Computed values

crystal  symmetry  theory  absorption cross section per unit volume of a small sphere in water from 400 to 700 nm [μm²/μm³]  absorption cross section per unit volume of a small sphere in water from 700 to 1350 nm [μm²/μm³]
ordered Hf$_{0.75}$Zr$_{0.25}$  Imm2, no. 44  r2SCAN meta-GGA  11  4.3
Nb$_2$V$_3$Ru  R$\bar{3}$m, no. 166  r2SCAN meta-GGA  8.9  2.9
Ti$_3$RuIr$_2$  P4/mmm, no. 123  r2SCAN meta-GGA  7.9  4.9
ordered TiFeCoIn$_{0.5}$Ga$_{0.5}$  P$\bar{4}$m2, no. 115  r2SCAN meta-GGA  11  5.6
BaIrGeBi  P4/nmm, no. 129  r²SCAN+rVV10  22  5.3
VFeZn  I4mm, no. 107  r2SCAN meta-GGA  12  3.7
La$_2$SbS  R$\bar{3}$m, no. 166  r²SCAN+rVV10  13  14
ZrPd$_8$Al$_2$  Immm, no. 71  r2SCAN meta-GGA  13  5.3
TaNiRhPd  Pmmm, no. 47  r2SCAN meta-GGA  6.5  2.0
La3Pd4Au2  C2/m  r2SCAN meta-GGA  15  7.6
VCr5Ge2  P-4m2  r2SCAN meta-GGA  8.8  2.6
Nb$_3$Pt$_2$N  P4$_1$32, no. 213  r2SCAN meta-GGA  12  4.3
HfMnCo$_4$  F$\bar{4}$3m, no. 216  r2SCAN meta-GGA  14  3.8
TaMnNiPt  Pmmm, no. 47  r2SCAN meta-GGA  8.8  3.1
Sr$_2$Pd$_3$Al$_4$Si  P$\bar{4}$m2, no. 115  r2SCAN meta-GGA  27  4.7
La$_4$AuO$_7$  C2/m, no. 12  r2SCAN meta-GGA  1.7  12
Y$_2$PtSi$_2$  P4/mbm, no. 127  r2SCAN meta-GGA  11  3.6
BaCu$_5$P$_3$  Cmcm, no. 63  r2SCAN meta-GGA  12  10
Ca$_2$Pt$_3$Au$_4$  Fmmm, no. 69  r2SCAN meta-GGA  18  4.6
ordered ScGe$_{0.5}$Si$_{0.5}$  P2$_1$/m, no. 11  r2SCAN meta-GGA  13  7.5
La$_2$Ag$_2$Zn$_3$  C2/m, no. 12  r2SCAN meta-GGA  22  4.2
Er$_4$PdGa$_{12}$  Im$\bar{3}$m, no. 229  r2SCAN meta-GGA  11  3.5
LaAg$_2$SnSi  I4mm, no. 107  r2SCAN meta-GGA  15  6.9
HfNb$_2$  I4/mmm, no. 139  r2SCAN meta-GGA  15  4.3
Ti2PdPt3  Cmmm  r2SCAN meta-GGA  9.1  3.4
MgZr$_2$Cu  P4mm, no. 99  r2SCAN meta-GGA  16  4.0
Zn2GaAl5  Cmcm  r2SCAN meta-GGA  5.0  1.6
ScMg$_2$Zr$_2$  I4/mmm, no. 139  r2SCAN meta-GGA  15  4.6
ZrCuSi  Pnma, no. 62  r2SCAN meta-GGA  13  5.7
Sc6NiSe2  P-62m  r2SCAN meta-GGA  20  5.9
triiron aluminide  P2/m, no. 10  r2SCAN meta-GGA  17  5.4
BaBi$_2$  C2/m, no. 12  r²SCAN+rVV10  16  5.1